DFT results

Calculations on AuHgIn (R-3m) with r2SCAN, for the best-conducting or the mean polarisation yield a ħω_p of the lowest plasmon (most conductive polarisation or polarisation average) of 8.47 eV. With r2SCAN, for the best-conducting or the mean polarisation, we obtain for MgBi2O (Pmna) (remark: above a zero of ε1 at 0.18 eV that is too damped to count) a ħω_p of the lowest plasmon (most conductive polarisation or polarisation average) of 5.02 eV. With r2SCAN, for the best-conducting or the mean polarisation, we obtain for A15 V3Co (remark: above a zero of ε1 at 0.30 eV that is too damped to count) a ħω_p of the lowest plasmon (most conductive polarisation or polarisation average) of 11.14 eV.